Calculated properties

- rhombohedral InNaS2 (space group R-3m, No. 166): DFT (PBE) volume of the conventional unit cell (hexagonal axes, Z = 3) 258.1 Å³